{"formula": "Li3AmP2", "sg": "P-3m1", "xc": "r2SCAN", "P-site V_zz [×10²¹ V/m²]": 1.03, "η_Q(P)": 0.00}